First-principles data

Y3RhIr2Al2Sn (Amm2, No. 38) by DFT (r2SCAN) -> unit cell volume 355.3 Å³, number of formula units Z 2
La2RuCuC (P4/mmm, No. 123) by DFT-PBEsol -> unit cell volume 104.7 Å³, number of atoms in the cell 5, volume per atom 20.93 Å³
Hf3Se2Te4 (P-3m1) by rVV10 -> unit cell volume (Z = 1) 264.5 Å³
cubic perovskite SrZrO3 by LAK -> volume of the unit cell (5 atoms) 72.85 Å³
Pb6Se5 (C2/m, No. 12) by r2SCAN+rVV10 -> volume of the conventional unit cell 657.1 Å³, number of formula units Z 2
GaF3 (R-3c, No. 167) by DFT-PBE -> volume of the unit cell (hexagonal axes) 299.6 Å³, number of formula units Z 6, volume per atom 12.48 Å³
Ca2CuTcO6 (P21/c, No. 14) by r2SCAN+U -> cell volume V 229.0 Å³, number of atoms in the cell 20, volume per atom 11.45 Å³
LaBr2I (Cmcm, No. 63) by DFT (LDA) (remark: doubtful: it relaxed to a cell whose proportions differ from the given one's by over 8%) -> cell volume V 475.1 Å³, number of atoms in the cell 16
LuNiPH (P4/nmm) by DFT (r2SCAN) -> volume of the conventional unit cell (8 atoms) 97.76 Å³
Cs2RbAsF6 (Fm-3m) by DFT (r2SCAN) -> cell volume V 836.1 Å³, number of atoms in the cell 40
InVO4 (I41/a, No. 88) by hybrid DFT (HSE06) -> conventional cell volume (Z = 4) 262.6 Å³
CaSnSiO5 (C2/c) by DFT-PBEsol -> conventional cell volume (Z = 4) 392.0 Å³